Simulation summary

DFT (r2SCAN) gives the barium niobium oxide BaNb7O9 in P4/mmm, No. 123 (remark: metallic, and in good metals electrons carry most of the heat) an electronic thermal conductivity by Wiedemann Franz at 300 K of 20 W/(m K), a bulk over shear modulus of 1.65, a longitudinal sound speed of 7.45 km/s, a transverse sound speed of 4.32 km/s, a mean sound speed of 4.79 km/s, a Debye temperature of 608 K and a minimum lattice thermal conductivity of 1.6 W/(m K).
DFT (r2SCAN) gives the (100) surface of ZrTi4N in C2/c (ending in Zr over Ti and, on the other side, ending in Ti over Ti and N) a mean surface energy of 2.03 J/m² and a mean tensile surface stress averaged over directions of 1.7 N/m.
DFT-PBEsol predicts that a (11-20) slab of Fe-Co-Ni compound Fe2CoNi in R3m, No. 160 (thickness t = 7.4 Å) (remark: doubtful: the cells may differ in a second way, such as a distortion that only some of them made, so their differences needn't come from the stated change) has a surface energy of 2.69 J/m2.
r²SCAN with spin–orbit coupling predicts that C16H16ClNO3 in P2_1, No. 4 has a valence spin splitting of 0.00 meV and a conduction spin splitting of 0.00 meV.
DFT (r2SCAN) predicts that LiUO2(BO3) in P2_1/c, No. 14 has an electrons per atom (filled shells, O 2p) of 4.6 and a band centre from the valence band top (filled shells, O 2p) of -2.53 eV.
MACE-MPA-0 (machine-learned potential) predicts that chalcopyrite CuAlS2 in I-42d, No. 122 (+1% (110) biaxial strain) has an energy relative to the unstrained cell of 1.647 meV/atom and a mean in-plane stress, positive in tension of 1.395 GPa.
r²SCAN+U gives sarcopside-type Co3(PO4)2 (calculated at 600 K) a lattice thermal conductivity of 2.4 W/(m K), an isotopically pure lattice thermal conductivity of 2.4 W/(m K), a lattice thermal conductivity in 100 nm grains of 2.1 W/(m K), a lattice thermal diffusivity of 0.73 mm²/s, an isochoric heat capacity of 3.25 MJ/(m³ K) and a heat capacity weighted anharmonic linewidth percent of frequency of 4.7.
hybrid DFT (HSE06) predicts that In2Al2P3Sb in Cm, No. 8 has a calculated band gap of 0.29 eV.
DFT (r2SCAN) gives a (001) slab of yttrium titanium silicide Y2Ti3Si4 in P2_1/c, No. 14 (terminated by a half-occupied layer of Ti, with Y beneath) a moment within spheres of topmost atoms (Ti) of 1.31 μB.
DFT (r2SCAN) predicts that the Ti-Mo-Ni compound Ti2Mo2Ni in I4/mmm, No. 139 has a quadrupole coupling size (Mo) of 1.18 MHz, a highest NQR line (Mo) of 0.353 MHz, a field gradient Vzz (Ni) of -0.63 ×10²¹ V/m², a field gradient's asymmetry (Ni) of 0.00, a quadrupole coupling size (Ni) of 2.49 MHz and a highest NQR line (Ni) of 1.24 MHz.
r²SCAN+U gives In2NpI4Br2 in C2/m, No. 12 a formation energy of -0.99 eV/atom.
DFT (r2SCAN) gives the Ba-Ca compound Ba7Ca5 in C2/m, No. 12 a resistivity times mean free path along worst axis of 72.1 ×10⁻¹⁶ Ω m² and a spin polarisation of current of -14 %.